According to PBEsol on HSE06 bands + spin-orbit coupling, InAl3N3P (Pm) (-1.5% biaxial strain in the (001) plane) has an electron mobility at 300 K (mean over directions) of 641.9 cm²/(V s), an electron mobility at 300 K (in the strained plane, on average) of 637.9 cm²/(V s), an electron mobility at 300 K (normal to the strained plane) of 649.9 cm²/(V s), a hole mobility at 300 K (mean over directions) of 75.74 cm²/(V s), a hole mobility at 300 K (in the strained plane, on average) of 107.8 cm²/(V s) and a hole mobility at 300 K (normal to the strained plane) of 11.60 cm²/(V s). At the PBEsol on HSE06 bands + spin-orbit coupling level, AlSb (F-43m) (+1% biaxial strain in the (111) plane) shows an electron mobility at 300 K (mean over directions) of 586.4 cm²/(V s), an electron mobility at 300 K (in the strained plane, on average) of 793.1 cm²/(V s), an electron mobility at 300 K (normal to the strained plane) of 172.9 cm²/(V s), a hole mobility at 300 K (mean over directions) of 752.5 cm²/(V s), a hole mobility at 300 K (in the strained plane, on average) of 436.5 cm²/(V s) and a hole mobility at 300 K (normal to the strained plane) of 1385 cm²/(V s). In experiments on unstrained AlSb (F-43m), the electron mobility is 200 cm²/(V s) (298 K). In experiments on unstrained AlSb (ZnS type, F-43m), the hole mobility is 420 cm²/(V s).